| crystal | functional | cell volume V (Z = 4) [Å³] | volume per atom [Å³] |
|---|---|---|---|
| NaCl-type LiF | GGA-PBEsol | 66.37 | 8.297 |